With DFT (r2SCAN), we obtain for Zr3Fe (C2/m) a constant-volume heat capacity (Cv, 50 K) of 34.4 J/(mol K), a constant-volume heat capacity (Cv, 100 K) of 71.6 J/(mol K), a constant-volume heat capacity (Cv, 200 K) of 91.2 J/(mol K), a constant-volume heat capacity (Cv, 298 K) of 96.0 J/(mol K), a constant-volume heat capacity (Cv, 600 K) of 98.8 J/(mol K) and a constant-volume heat capacity (Cv, 1000 K) of 99.6 J/(mol K).